Simulation summary

PBE+D3(BJ) gives hafnium(IV) telluride in P-3m1, no. 164 a unit cell volume of 86.03 Å³ and a number of formula units Z of 1.

PBEsol gives RhAu3Cu4 in I4/mmm a unit cell volume of 219.9 Å³ and a number of formula units Z of 2.

PBEsol gives Ti2AgAu5 intermetallic in Cmmm, no. 65 a unit cell volume (16 atoms) of 264.7 Å³ and a volume per atom of 16.54 Å³.

MACE-MPA-0 (machine-learned potential) predicts that WPd2Pt intermetallic in Fmmm, no. 69 has a unit cell volume of 244.8 Å³ and a number of formula units Z of 4.

optB88-vdW gives Ga2NSb in P-4m2 a unit cell volume (Z = 1) of 80.71 Å³.

WC gives magnesium mercury zinc telluride (MgHg2ZnTe4) in R3m, no. 160 a unit cell volume (hexagonal axes) of 794.4 Å³, a number of atoms in the cell of 24 and a volume per atom of 33.10 Å³.

r²SCAN gives Li2 O13 Si5 Sr2 in P-1, no. 2 a unit cell volume (44 atoms) of 572.9 Å³.

PBE+D3(BJ) gives VW2NbS8 in Pmm2 a unit cell volume (Z = 1) of 210.0 Å³ and a volume per atom of 17.50 Å³.